Calculated properties

Calculations on electrons in the conduction band of monoclinic Ag₂GeTe₃ (Cc) with r2SCAN + SOC (remark: The undoped crystal's own electrons and holes change the coefficient by 10 μV/K or more up to 10¹⁸ per cm³ at 300 K, up to 10¹⁹ at 600 K and up to 10²⁰ at 900 K, and the second set's often at heavier doping and lower temperature too. Those values hang on the gap, and on giving electrons and holes the same relaxation time. r2SCAN usually makes a gap too narrow. HSE06 gives these bands a gap of 0.27 eV) yield a peak τ-scaled power factor σS²/τ at 300 K under the constraint abs(S) ≥ 100 μV K⁻¹ of 3.8 ×10¹⁰ W/(m K² s). With HSE06+D3(BJ), we obtain for orthorhombic CuC₂N₃ (Cmcm) (+2.4% shear, axes [001] and [100]) a calculated energy band gap of 3.4 eV. With r2SCAN+rVV10, we obtain for cubic cesium potassium iridium chloride (Cs₂KIrCl₆) (Fm-3m) a highest NQR transition frequency for Cl of 18.5 MHz. Calculations on Hf3Co2Ni (Cmmm) with r2SCAN + SOC yield a MAE density of 0.82 MJ/m³, a magnetocrystalline anisotropy (MCA) of 0.24 meV per magnetic atom and a spin-only magnetisation of 0.07 T. Calculations on BiSbTeSe2 (R3m) with r2SCAN+rVV10 and r2SCAN yield a Frohlich constant for electrons of 0.422, an Eb (electron polaron) of 7.6 meV, a conduction-band polaron mass of 0.23 m_e, a hole Fröhlich coupling constant of 0.571, a polaron binding energy Ep (holes) of 10 meV and a h⁺ polaron eff. mass of 0.43 m_e. Calculations on trigonal ordered In₀.₂₅Ga₀.₇₅Se₀.₈₇₅S₀.₁₂₅ (P3m1) ((0001) in-plane biaxial strain of +1%) with rVV10 yield an average volume per atom of 27 A^3/atom. Calculations on antiperovskite Tb₃InN with r²SCAN yield an electronic density of states at the Fermi level N(EF) of 0.36 per eV per atom. With B3PW91, we obtain for tetragonal ordered Sc₀.₆In₀.₄N (I4/mmm) a calculated lowest direct bandgap of 2.051 eV. Calculations on cubic ordered In₀.₂₅Ga₀.₇₅As (P-43m) (temperature: 300) with Boltzmann equation in PET-MAD, on a structure that the potential relaxed and DFT didn't yield a directionally averaged lattice contribution to the thermal conductivity at 300 K (MLFF + BTE) of 21.04 W/m-K, a phonon thermal conductivity in the direction of highest conductivity at 300 K from Boltzmann transport calculations with an ML potential of 21.04 W/m-K, a min. principal κL (300 K, BTE, MLIP) of 21.04 W/m-K, a MLIP-based Boltzmann-transport lattice thermal conductivity anisotropy (highest/lowest direction) at 300 K of 1.00, an orientation-averaged phonon thermal conductivity at 300 K excluding phonon-isotope scattering (BTE with MLIP force constants) of 21.23 W/m-K and a mode-averaged relative phonon linewidth ⟨Γ/ω⟩ (MLFF + BTE, 300 K) of 0.65 %. With SCAN, we obtain for TaPt2Ni (I4/mmm) (remark: doubtful: it includes the strain energy of another functional's geometry) a formation enthalpy of -0.8 eV atom⁻¹. Calculations on Ca2MnZrO6 (P21/c) with r2SCAN+U yield a mh at 12° to [100] of 6.7 m_e, a mh* along b of 8.6 m_e and a hole mass 12° off the ab-plane normal of 12 m_e. Calculations on rhombohedral calcium ytterbium sulfide (CaYbS₂) (R-3m) with HSE yield a calculated energy band gap of 1.2 eV. Calculations on rhombohedral strontium yttrium cobalt oxide (Sr₃YCoO₆) (R-3c) (calculated at 300 K) with r2SCAN+U yield a third-order force as a percentage of the second-order force for classical thermal displacements of 14, a 4ph percentage of the scattering rate of heat-carrying modes of 4 and a coherence contribution to lattice thermal conductivity in percent of 7. With r2SCAN+U, we obtain for trigonal barium cobalt ruthenium oxide (Ba₃CoRu₂O₉) (P-3m1) (calculated at 600 K) a lattice thermal conductivity κL in the a direction of 3.4 W/m-K, a phonon thermal conductivity along b of 3.4 W/m-K and a κL along c of 3.0 W/m-K. With optB88-vdW, we obtain for orthorhombic magnesium lead titanium oxide (MgPbTi₂O₆) (Pmm2) (remark: doubtful: it includes the strain energy of another functional's geometry) a formation enthalpy of -2.9 eV atom⁻¹. Calculations on Ag2MoTe4O12 (C2/c) with r²SCAN yield a Pugh ratio (K/G) of 2.68, a vl of 3.19 km/s, a vt of 1.59 km/s, a mean sound velocity vm of 1.79 km/s, a ΘD of 216 K and an amorphous limit of the lattice thermal conductivity of 0.59 W/m-K.